Cs3Co2Br8 (R-3m) was studied in r2SCAN+U+rVV10, where its magnetic moment equals 0.38 μB/atom.
Within DFT (r2SCAN), BaBi7O (P-3m1) is found to have a magnetic moment of 0.00 μB/atom.
MoInO$_{3}$ (P$\bar{1}$) was studied in r2SCAN+U, where its magnetic moment equals 0.10 μB/atom.
Within r2SCAN+rVV10, CrOBr (Pmmn) (remark: the magnetic order is undecided) is found to have a magnetic moment of 1.00 μB/atom.
Within vdW-DF-cx, CrGeAl2 (I4/mmm) is found to have a magnetic moment of 0.00 μB/atom.
AgCo (P4/nmm) was studied in HISS, where its magnetic moment equals 0.98 μB/atom.
Within DFT-PBEsol, Cr$_{2}$Ti$_{4}$Ge$_{5}$ (Ibam) is found to have a magnetic moment of 0.00 μB/atom.
BSe (P63/mmc) was studied in HSE06+D3, where its magnetic moment equals 0.00 μB/atom.
Within DFT (r2SCAN), NpFrF$_{6}$ (R$\bar{3}$) is found to have a magnetic moment of 0.25 μB/atom.
Within DFT (r2SCAN), CuCeOS (P4/nmm) is found to have a magnetic moment of 0.25 μB/atom.
U$_{2}$PdS$_{4}$ (Fdd2) was studied in DFT (r2SCAN), where its magnetic moment equals 0.57 μB/atom.
Within r2SCAN+U+rVV10, Fr4MnSb2Cl12 (R-3m) is found to have a magnetic moment of 0.00 μB/atom.
Within DFT (r2SCAN), AmCs$_{4}$O$_{5}$ (I4) is found to have a magnetic moment of 0.00 μB/atom.
In$_{2}$CuGeO$_{6}$ (Amm2) was studied in DFT (r2SCAN) (remark: the magnetic order is undecided), where its magnetic moment equals 0.03 μB/atom.
Within HISS, Fe$_{3}$C$_{2}$ (Cmcm) (remark: doubtful: the cell isn't fully relaxed) is found to have a magnetic moment of 1.59 μB/atom.
Within DFT (r2SCAN), V$_{6}$Sc$_{3}$C$_{8}$ (P$\bar{3}$1m) is found to have a magnetic moment of 0.00 μB/atom.
Cr$_{2}$NiAg$_{2}$Se$_{6}$ (C2/m) was studied in DFT (r2SCAN), where its magnetic moment equals 0.00 μB/atom.
Rh$_{3}$Ni$_{3}$Hf$_{2}$ (Pmmm) was studied in DFT (r2SCAN), where its magnetic moment equals 0.23 μB/atom.
Ca5Ga6O14 (Cmc21) was studied in DFT (r2SCAN), where its magnetic moment equals 0.00 μB/atom.
YbP (Fm$\bar{3}$m) was studied in HSEsol, where its magnetic moment equals 0.38 μB/atom.
Within DFT (r2SCAN), Zr2VC2N (I4/mmm) (on the lattice of Zr2TaC2N) is found to have a magnetic moment of 0.25 μB/atom.
Rb2U(PO4)2 (P-3) was studied in r2SCAN+U, where its magnetic moment equals 0.15 μB/atom.
Within DFT (r2SCAN), Mn$_{2}$CrV (P4/mmm) is found to have a magnetic moment of 0.25 μB/atom.
TaRhGaO$_{6}$ (P4$_{2}$nm) was studied in DFT (r2SCAN), where its magnetic moment equals 0.00 μB/atom.